Calculated properties

## orthorhombic Zn<sub>2</sub>BeMgSe<sub>4</sub> in Ama2
DFT-PBEsol results
heat of formation: -0.81 eV/atom

## monoclinic HfCs<sub>2</sub>F<sub>4</sub>Br<sub>2</sub> in C2/m
DFT-r2SCAN results
heat of formation: -3.17 eV/atom

## tetragonal Al<sub>3</sub>AgNi<sub>2</sub> in P4/mmm
DFT-r2SCAN results
heat of formation: -0.46 eV/atom

## orthorhombic Cd<sub>2</sub>MgTe<sub>3</sub> in Cmc2<sub>1</sub>
DFT-r2SCAN results
heat of formation: -0.73 eV/atom